- CaHfPt$_2$Sn [I-4m2]: HISS volume of the unit cell (10 atoms) 218.4 Å³
- ScMg4Zn5 [P4/mmm]: r2SCAN cell volume (Z = 1) 175.3 Å³, volume per atom 17.53 Å³
- Li$_5$AuCu$_4$ [Cmmm]: MS-B86bl unit cell volume 268.2 Å³, number of atoms in the cell 20, volume per atom 13.41 Å³
- GeO$_2$ (germanium oxide) [Fm-3m]: PBEsol unit cell volume (Z = 4) 108.9 Å³